According to r2SCAN meta-GGA, Sr₃Fe₂Cu₂As₄ (P2/c) has a magnetic moment of 0.00 μ_B/atom.